rhombohedral Al3 As8 V3 [R3, rhombohedral] by PET-OMat-S (machine-learned potential) -> volume of the unit cell (hexagonal axes) 1065 Å³, number of atoms in the cell 42, volume per atom 25.36 Å³
monoclinic Mn1 O7 Sb2 Zn1 [C2, monoclinic] by DFT (LDA) -> volume of the unit cell 300.3 Å³, number of atoms in the cell 22, volume per atom 13.65 Å³
tetragonal As1 S3 Sc4 [I4/mmm, tetragonal] by r2SCAN+D3(BJ)-ATM -> volume of the unit cell (Z = 2) 290.9 Å³
cubic Ag3 Cu1 F6 [Fm3̄m, cubic] by DFT-r2SCAN -> volume of the unit cell 556.0 Å³, number of atoms in the cell 40
orthorhombic Ag2 Cs2 Hf1 Se4 [C222, orthorhombic] by PET-OMat-S (machine-learned potential) -> volume of the unit cell 598.8 Å³, number of formula units Z 2
Sr3Al2O6 [R32] by DFT-r2SCAN -> volume of the unit cell (hexagonal axes, 99 atoms) 1531 Å³, volume per atom 15.46 Å³
orthorhombic Ga3 La2 Zn1 [Fmmm, orthorhombic] by DFT-r2SCAN -> volume of the unit cell 1148 Å³, number of atoms in the cell 48
triclinic Cl7 Cu1 Sc1 W1 [P1̄, triclinic] by r2SCAN+rVV10 -> volume of the unit cell (Z = 2) 447.6 Å³, volume per atom 22.38 Å³